DFT results

| Compound | Symmetry | Theory | Remark | Net magnetic moment [μB per formula unit] |
|---|---|---|---|---|
| Li4GeSe4 | Pnma, #62 | r2SCAN+rVV10 | - | 0.00 |
| KMnOSe | P4/nmm, #129 | HSE | not the ground state | 4.0 |
| Ta2MoC3 | P63/mmc | r²SCAN | - | 0.00 |
| YCuTe2 | P2/m, #10 | r2SCANh | - | 0.00 |
| cesium hydride | Ibam, #72 | r²SCAN | - | 0.00 |
| YGa2S4 | R-3m, #166 | r2SCAN+rVV10 | - | 0.00 |
| Ca2MnFeO5 | Pnma | r2SCAN+U | - | 0.00 |
| BaScInWO6 | F-43m, #216 | r²SCAN | - | 0.00 |
| Li13I17 | C2, #5 | r2SCAN+D4 | - | 0.00 |
| Cu2Ga2HfSnO8 | Imm2, #44 | r²SCAN | - | 0.39 |
| Na3CuH4 | I-42m, #121 | HSE | - | 0.00 |
| SbSiSe4 | C2/c | r2SCAN+rVV10 | - | 0.00 |
| Zr5AlSn2 | I4/mcm, #140 | r²SCAN | - | 0.46 |
| La2PdGa3 | Pmc21, #26 | r2SCAN+rVV10 | - | 0.00 |
| lead thiosilicate | P21/c, #14 | r²SCAN | - | 0.00 |
| Ti3Ta2Ni2B11 | Imm2, #44 | r²SCAN | - | 0.00 |
| RaCu2O4 | Cmmm | r2SCAN+U | - | 0.00 |
| Mg7V | I4/mmm, #139 | GGA-PBE | - | 0.00 |
| distrontium rhodate | I4/mmm, #139 | LDA+U | - | 0.36 |
| ZnAlCrO4 | Imma, #74 | r2SCAN+U | - | 0.00 |
| Ge2ClF3 | P213, #198 | r²SCAN | - | 0.00 |
| gadolinium oxytelluride | I4/mmm, #139 | r²SCAN | - | 0.00 |
| KCo4O8 | P-1, #2 | r²SCAN | the magnetic order is undecided | 0.00 |
| Li17Cr7O24 | P1 | r²SCAN | the magnetic order is undecided | 11.00 |